Calculated properties

formula & symmetry & functional & result \\
\hline
Sc3CoCu2 & Cmmm & DFT-r2SCAN & net moment 0.00 μB/atom \\
FeHf2 & I4/mcm & r²SCAN + spin-orbit coupling & orbital moments (spins along c, Fe) 0.023 μB \\